When Au4Sn5 in Imm2 is calculated with r2SCAN+rVV10, the width of the hyperbolic range of photon energy is 0.00 eV, the chroma C* is 4, the lightness L* is 90, the redness a* is -1, the yellowness b* is 3 and the least plasma energy over polarisations is 5.56 eV.